First-principles data

MgBaNH (P4/nmm); derived from G0W0 with the Bethe-Salpeter equation (from r²SCAN); calculated absolute difference between the optical band gap and 3.1 eV: 0.20 eV